Computed values

We ran r2SCAN+rVV10 on Bi3Se6Y in #11 and found that its elastic stiffness C11 is 78.1 GPa, its elastic stiffness C12 is 30.9 GPa, its elastic stiffness C13 is 30.2 GPa, its elastic stiffness C22 is 87.9 GPa, its elastic stiffness C23 is 21.7 GPa and its elastic stiffness C33 is 50.4 GPa.
When Na2HgThS4 in P2/m is calculated with r2SCAN, the energy above the convex hull is 73 meV/atom, the E_coh is 3.97 eV atom⁻¹, the density is 5.34 g/cc and the formation enthalpy with spin-orbit coupling is -1.425 eV atom⁻¹.
We ran r2SCAN+rVV10 on Br3K2Tl in #71 and found that its energy above the convex hull is 11 meV/atom, its E_coh is 3.07 eV atom⁻¹, its density is 4.09 g/cc and its formation enthalpy with spin-orbit coupling is -1.597 eV atom⁻¹.
We ran r2SCAN on Hf3NTi in #221 and found that its electric field gradient V_zz at Hf is -28.8 ×10²¹ V/m², its Hf quadrupolar asymmetry parameter η_Q is 0.00, its magnitude of C_Q(Hf) is 2345 MHz, its highest Hf NQR frequency is 502 MHz, its electric field gradient V_zz at Ti is 0.00 ×10²¹ V/m² and its electric field gradient V_zz at N is 0.00 ×10²¹ V/m².
We ran r2SCAN on Ga4Al2O9 in P-3c1 and found that its lattice contribution to the thermal conductivity at 300 K, maximized over direction (Boltzmann equation, r2SCAN functional) is 14.92 W/m·K and its κ_L(isotopically pure)/κ_L(natural) − 1 (r2SCAN, 300 K) is 1.21 %.
When Au8Zn3 in #12 is calculated with r2SCAN, the Au 5d PDOS at E_F (states/eV/Au atom) is 0.060 and the Zn 3d PDOS at E_F (states/eV/Zn atom) is 0.005.
We ran r2SCAN+rVV10 on patronite VS4 in C2/c and found that its pressure coefficient of the highest-frequency mode is 0.1 cm-1/GPa, its Grüneisen parameter of the highest-frequency mode is 0.00, its lowest mode gamma of vibrations at 50 cm-1 or higher is -0.1 and its bulk modulus of elasticity is 18 GPa.
We ran HSE06 on Cr2Mo3N6 in #8 and found that its calculated band gap E_g is 0.28 eV.